Measured properties

[experimental] AlPO4 (berlinite, P3121, 18 atoms per cell, 293 K): unit cell volume = 231.6 Å³
[experimental] MoSi2 (C11b, I4/mmm, Z = 2): unit cell volume = 80.64 Å³
[experimental] OsSi (cubic FeSi type, P213, 8 atoms per cell, 300 K): unit cell volume = 105.8 Å³
[experimental] MnFe2O4 (spinel, Fd-3m, 56 atoms per cell, synthetic): unit cell volume = 608.5 Å³